First-principles data

Ca3Mn2O7 [Cmc21] by Boltzmann equation in r²SCAN+U → relative contribution of phonon coherences to the lattice thermal conductivity at 300 K (BTE, r2SCAN+U) 15.51 %, average phonon linewidth-to-frequency ratio at 300 K from the Boltzmann transport equation with r2SCAN+U 2.25 %